First-principles data

crystal & space group & method & result \\
\hline
K₂Ge₂SiO₇ & P2₁, #4 & DFT (r2SCAN) & cell volume V 358.3 Å³; number of atoms in the cell 24; volume per atom 14.93 Å³ \\
BaHfPb₂O₆ (barium hafnium lead oxide) & F-43m, #216 & DFT (PBEsol) & cell volume V (40 atoms) 589.5 Å³ \\